Ca5Pt4Ag (P4/mmm)
functional: r²SCAN
plasma frequency: 4.47 eV
rms Fermi velocity: 9.54 ×10⁵ m/s
resistivity times mean free path: 24.2 ×10⁻¹⁶ Ω m²
lowest plasma frequency: 3.90 eV
highest plasma frequency: 4.73 eV
resistivity times mean free path along best axis: 21.8 ×10⁻¹⁶ Ω m²

Ba3PdAg3 (C2/m)
functional: r²SCAN
plasma frequency: 2.83 eV
rms Fermi velocity: 4.16 ×10⁵ m/s
resistivity times mean free path: 27.1 ×10⁻¹⁶ Ω m²
lowest plasma frequency: 2.35 eV
highest plasma frequency: 3.21 eV
resistivity times mean free path along best axis: 22.7 ×10⁻¹⁶ Ω m²

Ti6FeNi5 (P2/m)
functional: r²SCAN
plasma frequency: 3.71 eV
rms Fermi velocity: 2.78 ×10⁵ m/s
resistivity times mean free path: 11.3 ×10⁻¹⁶ Ω m²
lowest plasma frequency: 2.73 eV
highest plasma frequency: 4.30 eV
resistivity times mean free path along best axis: 8.49 ×10⁻¹⁶ Ω m²

NbNi5Ga4 (P4/mmm)
functional: r²SCAN
plasma frequency: 5.95 eV
rms Fermi velocity: 5.61 ×10⁵ m/s
resistivity times mean free path: 8.12 ×10⁻¹⁶ Ω m²
lowest plasma frequency: 4.75 eV
highest plasma frequency: 6.46 eV
resistivity times mean free path along best axis: 6.89 ×10⁻¹⁶ Ω m²